We ran PBEsol on TlIn3Cu2Cl4Br4 [Amm2] (remark: doubtful: the cell and its end members may not have kept one structure) and found that its ΔE$_{mix}$ vs. I4/mmm Tl$_{2}$CuCl$_{2}$Br$_{2}$ and I4/mmm In$_{2}$CuCl$_{2}$Br$_{2}$ is -1.612 meV per atom.